Compound	Space group	experiment	Theory	Remark	Result
C$_{4}$H$_{10}$Cl$_{2}$GaN	P2$_{1}$/c	-	r2SCAN+rVV10	-	energy above the convex hull 52 meV/atom; atomization energy per atom 4.01 eV/atom; mass per unit volume 1.82 g/cm³
CsGdCrS$_{3}$	Cmcm	-	r2SCAN+rVV10	-	energy above the convex hull 64 meV/atom; atomization energy per atom 4.68 eV/atom; mass per unit volume 4.43 g/cm³
C$_{13}$H$_{16}$O$_{4}$	P2$_{1}$	-	r2SCAN+rVV10	-	energy above the convex hull 209 meV/atom; atomization energy per atom 4.77 eV/atom; mass per unit volume 1.39 g/cm³
LiAgSO$_{4}$	I$\bar{4}$	-	r2SCAN meta-GGA	-	energy above the convex hull 20 meV/atom; atomization energy per atom 4.18 eV/atom; mass per unit volume 3.60 g/cm³
Fr2H2Se	C2/c	-	r2SCAN+rVV10	-	energy above the convex hull 0.0 meV/atom; mass per unit volume 5.72 g/cm³; DFT+SOC formation energy -0.762 eV/atom
Fr$_{3}$Hg$_{2}$F$_{9}$	P$\bar{3}$m1	-	r2SCAN meta-GGA	-	energy above the convex hull 32 meV/atom; mass per unit volume 6.93 g/cm³; DFT+SOC formation energy -2.025 eV/atom
KPSeS$_{2}$	Immm	-	r2SCAN+rVV10	-	energy above the convex hull 12 meV/atom; atomization energy per atom 3.39 eV/atom; mass per unit volume 2.69 g/cm³
LaIrSbO$_{6}$	P312	-	r2SCAN meta-GGA	-	energy above the convex hull 61 meV/atom; atomization energy per atom 5.38 eV/atom; mass per unit volume 7.25 g/cm³; DFT+SOC formation energy -1.986 eV/atom
Li$_{4}$PN$_{3}$	Cc	-	r2SCAN meta-GGA	-	energy above the convex hull 46 meV/atom; atomization energy per atom 3.84 eV/atom; mass per unit volume 2.07 g/cm³
LuAl$_{3}$C$_{3}$	P6$_{3}$/mmc	-	r2SCAN meta-GGA	-	energy above the convex hull 0.0 meV/atom; atomization energy per atom 5.89 eV/atom; mass per unit volume 5.73 g/cm³
LiTlCl$_{4}$	P$\bar{4}$2c	-	r2SCAN+rVV10	-	energy above the convex hull 51 meV/atom; atomization energy per atom 2.82 eV/atom; mass per unit volume 3.69 g/cm³; DFT+SOC formation energy -1.274 eV/atom
MgMn$_{2}$S$_{4}$	P2/m	-	r2SCAN meta-GGA	-	energy above the convex hull 77 meV/atom; atomization energy per atom 3.91 eV/atom; mass per unit volume 3.34 g/cm³
Ca$_{5}$GaBr$_{5}$	C2/m	-	r2SCAN+rVV10	-	energy above the convex hull 14 meV/atom; atomization energy per atom 3.63 eV/atom; mass per unit volume 3.28 g/cm³
LaAsO$_{3}$	R$\bar{3}$m	-	r2SCAN+rVV10	-	energy above the convex hull 205 meV/atom; atomization energy per atom 5.69 eV/atom; mass per unit volume 4.62 g/cm³
NaPbCuO$_{4}$	Imma	-	r2SCAN meta-GGA	-	energy above the convex hull 91 meV/atom; atomization energy per atom 3.72 eV/atom; mass per unit volume 6.26 g/cm³; DFT+SOC formation energy -0.951 eV/atom
Sr$_{3}$Mg$_{3}$Ga$_{2}$	Pnma	-	r2SCAN meta-GGA	-	energy above the convex hull 61 meV/atom; atomization energy per atom 2.28 eV/atom; mass per unit volume 3.26 g/cm³
C18H16Cl2N2O2	P-1	-	r2SCAN+rVV10	-	energy above the convex hull 241 meV/atom; atomization energy per atom 5.01 eV/atom; mass per unit volume 1.53 g/cm³
DyTb₂Rb₃Te₆	C2/m	-	r2SCAN+rVV10	4f levels left out	energy above the convex hull 0.0 meV/atom; mass per unit volume 5.65 g/cm³; DFT+SOC formation energy -1.641 eV/atom
YH3	P63cm	YH3 (hexagonal close-packed): density 3.946 g/cm³ (X-ray density)	r2SCAN meta-GGA	-	energy above the convex hull 0.0 meV/atom; atomization energy per atom 3.50 eV/atom; mass per unit volume 3.99 g/cm³
Ca$_{2}$PbCdCl$_{8}$	P2/m	-	r2SCAN+rVV10	-	energy above the convex hull 36 meV/atom; atomization energy per atom 3.70 eV/atom; mass per unit volume 3.43 g/cm³; DFT+SOC formation energy -2.064 eV/atom
LiYb$_{2}$OsO$_{6}$	P2$_{1}$/c	-	r2SCAN meta-GGA	-	energy above the convex hull 0.0 meV/atom; atomization energy per atom 5.59 eV/atom; mass per unit volume 9.57 g/cm³; DFT+SOC formation energy -2.533 eV/atom
C$_{13}$H$_{16}$F$_{3}$NO	P$\bar{1}$	-	r2SCAN+rVV10	-	energy above the convex hull 184 meV/atom; atomization energy per atom 4.72 eV/atom; mass per unit volume 1.38 g/cm³
Ba$_{2}$PbTe$_{3}$	Immm	-	r2SCAN+rVV10	-	energy above the convex hull 32 meV/atom; atomization energy per atom 4.05 eV/atom; mass per unit volume 5.95 g/cm³; DFT+SOC formation energy -1.502 eV/atom
Ag2Cr3TaS8	P2/m	-	r2SCAN meta-GGA	-	energy above the convex hull 17 meV/atom; atomization energy per atom 4.29 eV/atom; mass per unit volume 4.99 g/cm³; DFT+SOC formation energy -0.871 eV/atom